Task: estimate the HSE06 result for an As substitutional on Ge (As_Ge) in Ge2SeS [P21/m, #11] (2e Wyckoff site, (x, y, z) = (0.11, 0.25, 0.37)).
Answer: (-1/+1) CTL above the VBM 1.04 eV and (-1/+1) CTL below the CBM 0.51 eV

Task: estimate the r2SCAN result for a neutral O vacancy in SrCaSn2O6 [Pmn21] (site 2a at 0 0.28 0.57, O-rich).
Answer: energy of formation with atoms fixed at their unrelaxed positions 4.91 eV and change in net magnetisation 0.0 μB

Q: What does r²SCAN+rVV10 give for the cesium neodymium mercury selenide CsNdHgSe3 [Cmcm, #63]?
A: The modulus of rigidity (G) is 16.7 GPa, the elastic modulus (E) is 41.4 GPa, the negative ratio of transverse to axial strain is 0.24, the density ρ is 6.15 g/cm3, the bulk modulus −V(∂P/∂V) is 24.9 GPa and the elastic anisotropy (universal index) is 0.98.
Experimentally, CsNdHgSe3 (Cmcm) has a density of 6.219 g/cm³ (orthorhombic, 153 K, calculated from X-ray cell).

Q: What does r²SCAN+rVV10 shifted to the HSE06 gap give for HgCs2SiTe4 [I-42m, #121]?
A: The computed absorption onset energy minus bandgap is 0.46 eV, the photon energy hν at the 10 per micron onset of direct absorption is 2.43 eV, the α at 589 nm (direct transitions only) is 1.0 per μm and the ideal solar cell efficiency for a 0.5 μm thick absorber with direct absorption only is 16.3 %.

Q: What does r2SCAN give for intermetallic CaY5In4 [P4/mmm, #123]?
A: The average partial charge on calcium by Bader partitioning is 1.08 e, the average partial charge on yttrium by Bader partitioning is 1.00 e and the average partial charge on indium by Bader partitioning is -1.52 e.

Q: What does HSE06 give for Nb on Sn's site next to a vacancy of Sn in rutile SnO2 [P42/mnm] (remark: the host may rearrange around Nb_Sn–v_Sn(0); Nb_Sn–v_Sn can rearrange into a lower defect)?
A: The metastable (-1/0) CTL above the VBM is 2.17 eV and the metastable (-1/0) CTL below the CBM is 0.67 eV.

Q: What does r2SCAN give for intermetallic Sc5RhGa4 [P4/mmm, #123]?
A: The mean atoms-in-molecules (AIM) basin volume for Sc is 11.7 Å^3, the mean atoms-in-molecules (AIM) basin volume for Rh is 24.8 Å^3 and the mean atoms-in-molecules (AIM) basin volume for Ga is 24.7 Å^3.

Task: estimate the r2SCAN result for Co2YSiB [I4mm, #107].
Answer: reflectance at 450 nm 42 %, reflectance at 550 nm 43 %, reflectance at 633 nm 52 % and reflectance at 650 nm 52 %

Q: What does HSE06 + spin-orbit coupling give for the silver rhodium sulfide AgRhS2 [P21/m, #11]?
A: The ni(900 K) is 1.5e+16 per cm³.

Q: What does r2SCAN give for a (100)-oriented intermetallic LaNiCuSn2 surface [P4/nmm, #129] (spin-unpolarized)?
A: The γ_surf is 1.1 J/m2.

Q: What does r2SCAN give for CaYO4 [Cm, #8]?
A: The hydrostatic pressure coefficient of the energy gap is -46.5 meV/GPa, the computed slope of Eg versus the natural logarithm of volume is 3.77 eV, the computed derivative of the smallest direct gap with respect to ln V is 1.88 eV, the logarithmic derivative of the magnetic moment with respect to volume is 0.20 and the bulk modulus −V(∂P/∂V) is 81.1 GPa.

Task: estimate the r²SCAN+rVV10 result for the yttrium zinc telluride Y5ZnTe4 [I4/m, #87].
Answer: plasma energy 2.37 eV, RMS Fermi velocity 4.36 ×10⁵ m/s, bulk resistivity × electron mean free path 40.2 ×10⁻¹⁶ Ω m², lowest free-carrier plasma energy 2.29 eV, highest plasma frequency ωp in any direction 2.53 eV and figure of merit ρλ along the optimal transport axis 33.7 ×10⁻¹⁶ Ω m²

Task: estimate the r2SCAN result for Fe2Ni9Pd [P4/mmm].
Answer: g(EF) 0.69 per eV per atom

Task: estimate the r²SCAN+rVV10 result for the thallium mercury fluoride Tl4HgF4 [I4/m, #87].
Answer: ΔE_hull 51 meV/atom, energy of cohesion 3.15 eV per atom, density ρ 9.17 g/cm3 and ΔHf (incl. SOC) -1.544 eV per atom

Q: What does HSE06 give for CoNi2Ir3 [C2/m]?
A: The computed bandgap is 0.0 eV.

Task: estimate the r2SCAN result for Mg2ZnCdHf2O8 [Imm2] (on the lattice of Mg2ZnCdPt2O8).
Answer: min. optical phonon freq. at Γ (imag. as negative) 69.67 cm-1

Task: estimate the evGW0@r²SCAN result for CsHO [Cmc21].
Answer: computed minimum vertical band gap 6.517 eV

Q: What does r²SCAN+U shifted to the HSE06 gap give for LuWO4 [I41/a]?
A: The computed absorption onset energy minus bandgap is 0.14 eV, the photon energy hν at the 10 per micron onset of direct absorption is 4.64 eV, the α at 589 nm (direct transitions only) is 1.0 per μm and the ideal solar cell efficiency for a 0.5 μm thick absorber with direct absorption only is 14.9 %.

Q: What does HSE06 give for intermetallic Sc4TiVNi6 [C2/m, #12]?
A: The N(E) within ~0.4 eV of EF is 0.454 states/eV per atom.

Q: What does HSE06 give for the (01-15) surface of V2Fe3Ge2 [R3m] (ending in V over Fe and Ge, from the bulk band edges)?
A: The surface electron affinity (EA) is 3.2 eV.

Q: What does r²SCAN+rVV10 give for Ba2SrS3 [P-3m1] (at 600 K)?
A: The cubic-to-harmonic force ratio in percent at classical thermal displacements is 26, the 4ph percentage of the scattering rate of heat-carrying modes is 11 and the wave-like tunneling share of κL in percent is 6.

Q: What does r2SCAN give for Rb2SrSe2O8 [R-3m, #166]?
A: The modulus of rigidity (G) is 19.6 GPa, the elastic modulus (E) is 50.9 GPa, the negative ratio of transverse to axial strain is 0.30, the density ρ is 4.29 g/cm3, the bulk modulus −V(∂P/∂V) is 41.9 GPa and the elastic anisotropy (universal index) is 0.26.

Task: estimate the r²SCAN+rVV10 result for a Sc2Te3(001)/PbZrO3(100) stack.
Answer: work per unit area to separate the interface into two free surfaces 0.54 J/m2, shortest distance across the interface 1.95 Å and interface dipole 0.53 eV

Q: What does r2SCAN give for rock-salt LaN [Fm-3m]?
A: The ν_VRH is 0.269, the longitudinal acoustic velocity (polycrystalline average) is 5.776 km/s, the vt (polycrystal) is 3.248 km/s and the θD from elastic constants is 405.6 K.
When it is measured, the Debye temperature is 300 K (B1, calorimetric, computed per mole of metal atoms, not per mole of all atoms, low-temperature specific heat).

Q: What does r²SCAN+rVV10 give for the rubidium copper gold iodide Rb2CuAuI6 [C2/m, #12]?
A: The I 5p orbital occupancy per atom is 5.4 and the mean energy of the filled iodine 5p states measured from the valence band edge is -1.84 eV.

Q: What does MACE-MPA-0 (machine-learned potential) give for α-Ta2C [P-3m1] (+2.4% shear strain between [11-20] and [1-100])?
A: The min. optical phonon freq. at Γ (imag. as negative) is 111.4 cm-1.

Q: What does r²SCAN+rVV10 give for the CuZn(110)–VN(001) interface?
A: The reversible work per unit area to separate the interface into two free surfaces is 1.55 J/m2, the adhesion energy Wad (capped at twice the metal's surface energy) is 1.55 J/m2, the contact angle (CA) is 92 degrees and the equilibrium interface separation deq is 2.24 Å.

Q: What does r²SCAN + spin-orbit coupling give for FrLiPbO3 [P21/m]?
A: The SOC-induced valence-band spin splitting is 0.00 meV, the linear-in-k valence-band spin-splitting parameter is 0.00 eV Å, the conduction-band spin splitting Δc is 0.00 meV and the coefficient α of the linear-in-k spin splitting in the conduction band is 0.00 eV Å.

Q: What does r²SCAN+rVV10 give for Ra2TeSe2 [I4/mmm, #139]?
A: The volume is 36 Å³/atom.

Q: What does r²SCAN + spin-orbit coupling give for hole carriers in magnesium indium oxide MgIn2O4 [Imma, #74]?
A: The maximum PF/τ at 300 K is 29 ×10¹⁰ W/(m K² s), the maximum PF/τ at 600 K is 41 ×10¹⁰ W/(m K² s) and the maximum PF/τ at 900 K is 45 ×10¹⁰ W/(m K² s).

Task: estimate the r²SCAN+U result for rubidium iron feldspar (FeRbSi3O8).
Answer: electron density-of-states effective mass 25 m_0, effective density of states for electrons at T = 300 K 3.2e+21 per cm³, ΔE to next CB (same spin) 0.05 eV, hole eff. mass 11 m_0, hole density-of-states effective mass 11 m_0 and VB effective density of states at 300 K 8.7e+20 per cm³

Q: What does SOGGA give for the lead tin zinc telluride Pb2SnZnTe4 [P4/mmm, #123]?
A: The R at 589 nm is 67.60 %, the index of refraction n for 589 nm light is 4.123, the imaginary part of the refractive index at 589 nm is 4.965, the index of refraction n for 193 nm light is 1.228 and the imaginary part of the refractive index at 193 nm is 1.961.